Calculated properties

Calculations on In<sub>4</sub>GaPSb<sub>4</sub> [#8] with MACE-MPA-0 (machine-learned potential) yield a unit cell volume of 651.1 Å³ and a number of formula units Z of 2.
Calculations on hexagonal magnesium diboride with HISS yield a unit cell volume of 28.38 Å³ and a number of formula units Z of 1.
Calculations on La<sub>6</sub>IrO<sub>12</sub> [#148] with DFT-r2SCAN yield a unit-cell volume (hexagonal axes) of 913.7 Å³ and a number of formula units Z of 3.
With DFT-PBE, we obtain for K<sub>2</sub>La<sub>2</sub>Zr<sub>3</sub>O<sub>10</sub> [#139] a volume of the unit cell (34 atoms) of 528.6 Å³.
Calculations on BiAlO<sub>4</sub> [#109] with r2SCAN+rVV10 yield a unit-cell volume (Z = 4) of 267.6 Å³.
Calculations on Sr<sub>3</sub>CaHg<sub>2</sub>Ge<sub>2</sub> [#115] with DFT (LDA) yield a cell volume of 211.0 Å³, a number of formula units Z of 1 and a volume per atom of 26.37 Å³.
Calculations on low cristobalite (silicon dioxide) with SevenNet-l3i5 (machine-learned potential) yield a unit cell volume of 184.9 Å³ and a number of atoms in the cell of 12.
Calculations on Ca<sub>2</sub>Ni<sub>4</sub>AlGa<sub>3</sub> [#21] with DFT-PBEsol yield a cell volume of 323.7 Å³ and a number of formula units Z of 2.
Calculations on RbLuO<sub>2</sub> [#194] with r2SCAN+rVV10 yield a cell volume V of 128.7 Å³ and a number of formula units Z of 2.
Calculations on Ag<sub>2</sub>CdSiSSe<sub>3</sub> [#8] with DFT-PBEsol yield a unit cell volume of 384.3 Å³ and a number of atoms in the cell of 16.
Calculations on Nb<sub>2</sub>S<sub>5</sub> [#11] with DFT-r2SCAN yield a unit cell volume of 304.8 Å³ and a number of formula units Z of 2.
Calculations on MnCoGa [#129] with DFT-r2SCAN yield a unit cell volume of 149.5 Å³, a number of formula units Z of 4 and a volume per atom of 12.46 Å³.
Calculations on TiNiPd2 [P4/mmm] with PET-OMat-S (machine-learned potential) yield a conventional cell volume of 56.02 Å³ and a number of formula units Z of 1.
With SevenNet-l3i5 (machine-learned potential), we obtain for LiSr<sub>2</sub>NTe [#123] a volume of the conventional unit cell of 121.3 Å³ and a number of formula units Z of 1.
Calculations on Pd<sub>2</sub>In [#227] with DFT-PBEsol yield a cell volume of 413.6 Å³ and a number of atoms in the cell of 24.
With DFT-PBEsol, we obtain for TaV<sub>3</sub>P<sub>4</sub> [#8] a cell volume V of 217.3 Å³, a number of atoms in the cell of 16 and a volume per atom of 13.58 Å³.